{"compound": "C₁₆H₁₂BrN", "space_group": "C2", "method": "r2SCAN+rVV10", "mean electron effective mass [electron masses]": 4.10}